Computed values

Li<sub>3</sub>ErSb<sub>2</sub> (P-3m1, #164)
functional: DFT-r2SCAN
nearest-neighbour bond length d(Li–Sb): 2.71 Å
nearest-neighbour Li–Li distance: 2.81 Å
nearest-neighbour bond length d(Er–Sb): 3.14 Å

Ti4Zn3Ga (Pmmm)
functional: DFT-r2SCAN
shear modulus G: 68 GPa
tensile modulus: 172 GPa

RbTlCuCl<sub>4</sub> (P2<sub>1</sub>/m, #11)
functional: r2SCAN+rVV10
enthalpy of formation: -1.32 eV/atom

Sr<sub>3</sub>AlV<sub>2</sub>O<sub>9</sub> (P-3m1, #164)
functional: DFT-r2SCAN
Curie temperature: 268 K
mean-field critical temperature: 389 K
Curie–Weiss θ: 389 K
magnon bandwidth W: 624 meV

NaLi<sub>2</sub>BP<sub>2</sub>O<sub>8</sub> (P-1, #2), p-type carriers
functional: r2SCAN with spin–orbit coupling
Seebeck coefficient at 600 K and a carrier concentration of 1e+18 cm⁻³: 768 uV/K
Seebeck coefficient at 600 K and a carrier concentration of 1e+19 cm⁻³: 570 uV/K
Seebeck coefficient at 600 K and a carrier concentration of 1e+20 cm⁻³: 372 uV/K
Seebeck coefficient at 600 K and a carrier concentration of 1e+21 cm⁻³: 182 uV/K

Nb<sub>4</sub>P<sub>2</sub>S<sub>21</sub> (C2, #5)
functional: r2SCAN+rVV10
bulk modulus divided by modulus of rigidity: 2.21
longitudinal wave velocity: 3.34 km s⁻¹
transverse acoustic velocity: 1.77 km s⁻¹
mean sound speed: 1.98 km s⁻¹
Θ<sub>D</sub>: 207 K
minimum lattice thermal conductivity κ<sub>min</sub>: 0.47 W m-1 K-1

Sr5Ag2Sn (I4/mcm)
functional: DFT-r2SCAN
average net Bader charge per Sr atom: 1.21 e
average net Bader charge per Ag atom: -1.70 e
average net Bader charge per Sn atom: -2.65 e

Bi4As2Se3 (P-3m1), (0001) surface, ending in Se over Bi
functional: r2SCAN+rVV10
surface relaxation Δz of the outer Se atoms (relative to the slab center, outward positive): 0.00 Å

4H-silicon carbide, Ga<sub>Si</sub>–H<sub>i</sub> center
functional: DFT-HSE06
metastable double acceptor level (2-/-) above E<sub>v</sub>: 1.64 eV
metastable double acceptor level (2-/-) below E<sub>c</sub>: 1.50 eV

PdNiSn4 (P4/mmm), at 2 GPa
functional: DFT-r2SCAN
a-axis lattice constant: 4.445 Å
length of lattice vector c: 6.374 Å
crystal density: 8.439 g/cm3
average nearest-neighbor distance ⟨d<sub>NN</sub>⟩: 2.713 Å
distance from nickel to the closest atom in its first coordination shell: 2.701 Å
first-shell Ni bond distance (max.): 2.701 Å

Mg<sub>2</sub>ZnO<sub>3</sub> (130) (Immm, #71)
functional: DFT-r2SCAN
E<sub>surf</sub>: 1.00 J/m2

Eu<sub>2</sub>SnO<sub>4</sub> (Pbam, #55)
functional: DFT-r2SCAN
density of states at the Fermi energy: 0.53 per eV per atom